{"compound": "B11 ZrAg", "method": "DFT-PBE", "unit cell volume [Å³]": 81.17, "number of formula units Z": 2, "volume per atom [Å³]": 20.29}
{"compound": "ZrSSe", "space_group": "P-3m1", "method": "GFN1-xTB (tight binding)", "remark": "doubtful: it relaxed to a cell whose proportions differ from the given one's by over 8%", "cell volume V [Å³]": 134.9, "number of atoms in the cell": 6, "volume per atom [Å³]": 22.49}